Simulation summary

1. Fe$_2$PtNi$_4$ (space group No. 8): r2SCAN+rVV10 (remark: another spin order may be lower) M$_{tot}$ per f.u. 9.29 μ_B
2. ScCu$_4$Be (space group No. 187): r²SCAN total magnetic moment per formula unit 0.00 μB
3. Mo3Cr3C (space group Fd-3m): r²SCAN total spin moment 0.94 μB/formula unit
4. Pd3Pb2S2 (space group I213): r2SCAN+rVV10 M$_{tot}$ per f.u. 0.00 μ_B
5. Ac$_5$RuS$_4$ (space group No. 194): r²SCAN total magnetic moment 0.00 μB/formula unit
6. BaPdSc$_2$O$_6$ (space group No. 14): r²SCAN total magnetic moment 0.00 μB per formula unit
7. ScMn2In4 (space group I4/mmm): HSE (remark: another spin order may be lower) net moment 8.23 μB/formula unit
8. Li$_2$AgSb (space group No. 216): HSE net moment per formula unit 0.00 μB
9. Si2O3Te (space group Ima2): r²SCAN total magnetic moment 0.00 μB/formula unit
10. Be$_{49}$C$_{17}$N$_{10}$ (space group No. 216): r²SCAN net magnetic moment 0.00 μB/formula unit
11. Fe$_5$Co$_4$Pt (space group No. 123): WC (remark: another spin order may be lower) total magnetic moment 21.16 μB per formula unit
12. SiB$_4$O$_8$ (space group No. 146): r²SCAN magnetic moment per formula unit 0.00 μB
13. PdIBr (space group I-4): r²SCAN magnetic moment 0.00 μB/formula unit
14. cubic CaVO3 (space group Pm-3m): LDA (VWN) total magnetic moment per formula unit 0.20 μB
15. HfTiH3 (space group C2/m): r²SCAN net magnetic moment 0.00 μB/formula unit
16. Y$_2$NiTiO$_6$ (space group No. 123): GGA-PBE (remark: not the ground state) total spin moment per formula unit 0.52 μB
17. TiVWMn (space group No. 216): r²SCAN magnetic moment per formula unit 1.77 μB
18. beta-RbCrCl3 (space group C2/m): SOGGA (remark: not the ground state) total magnetic moment 4.0 μB per formula unit
19. KGaH$_4$ (potassium gallium hydride) (space group No. 141): r2SCAN+rVV10 M$_{tot}$ per f.u. 0.00 μ_B
20. MnSe$_2$ (manganese diselenide) (space group No. 205): LDA (remark: not the ground state) total spin moment 1.04 μB per formula unit
21. CsTl$_3$Bi$_2$ (space group No. 12): r2SCAN+rVV10 net moment 0.00 μB/formula unit
22. FeGe(OH)$_6$ (space group No. 1): MS2 total spin moment per formula unit 0.00 μB
23. Ti5Ga3 (space group I4/mcm): r²SCAN (remark: other calculations of this phase find no net moment) net moment per formula unit 3.46 μB
24. TmMn$_6$Ge$_6$ (space group No. 191): r²SCAN (remark: 4f moments left out) net moment 0.00 μB/formula unit